[RPA@r²SCAN] HgF in P6_3mc, hexagonal: ΔE relative to I4/mmm = 406.6 meV per atom